{"compound": "Mg3NiO4", "space_group": "Pm-3m", "method": "PBE", "remark": "not the ground state", "cell volume V [Å³]": 75.51, "number of formula units Z": 1}
{"compound": "TiMnSb2", "space_group": "P-3m1", "method": "r2SCAN", "cell volume V [Å³]": 87.28, "number of atoms in the cell": 4}
{"compound": "SrTiO3", "space_group": "R-3", "method": "r2SCAN", "cell volume V (hexagonal axes) [Å³]": 396.7, "number of atoms in the cell": 30}
{"compound": "Pb2Sn2S3Se", "space_group": "R-3m", "method": "LDA", "cell volume V (hexagonal axes, 24 atoms) [Å³]": 592.8, "volume per atom [Å³]": 24.70}
{"compound": "TaW2Ti", "space_group": "Imm2", "method": "r²SCAN+SOC", "cell volume V [Å³]": 131.8, "number of atoms in the cell": 8, "volume per atom [Å³]": 16.48}
{"compound": "V6FePt", "space_group": "Pm-3", "method": "PBE", "cell volume V [Å³]": 106.1, "number of atoms in the cell": 8}
{"compound": "Ca2Sc3GaTe8", "space_group": "Pm", "method": "r2SCAN", "cell volume V (Z = 1) [Å³]": 467.9}
{"compound": "Ag2Al", "space_group": "P21/m", "method": "r2SCAN", "cell volume V [Å³]": 99.39, "number of atoms in the cell": 6, "volume per atom [Å³]": 16.57}
{"compound": "K4NiO4", "space_group": "I-4", "method": "r2SCAN", "cell volume V [Å³]": 352.6, "number of formula units Z": 2}
{"compound": "RbK2TbCl6", "space_group": "R3", "method": "r2SCAN", "cell volume V (hexagonal axes) [Å³]": 2009, "number of formula units Z": 6, "volume per atom [Å³]": 33.49}
{"compound": "GaAs", "space_group": "P4/nmm", "method": "r²SCAN+rVV10", "remark": "doubtful: it relaxed to a cell whose proportions differ from the given one's by over 8%", "cell volume V [Å³]": 85.55, "number of atoms in the cell": 4}
{"compound": "Mg3HgS4", "space_group": "P-43m", "method": "r2SCAN", "cell volume V [Å³]": 186.8, "number of formula units Z": 1}
{"compound": "SrAg5Se4", "space_group": "Immm", "method": "PBEsol", "cell volume V [Å³]": 460.6, "number of formula units Z": 2, "volume per atom [Å³]": 23.03}
{"compound": "Ti2Pt2S5O3", "space_group": "Cm", "method": "r2SCAN", "cell volume V [Å³]": 372.5, "number of atoms in the cell": 24, "volume per atom [Å³]": 15.52}
{"compound": "Cd2SSe", "space_group": "P4/mmm", "method": "PBEsol", "cell volume V [Å³]": 83.96, "number of formula units Z": 1}
{"compound": "ZrTaSeTe3", "space_group": "P3m1", "method": "r²SCAN+D3(BJ)", "cell volume V [Å³]": 165.2, "number of atoms in the cell": 6}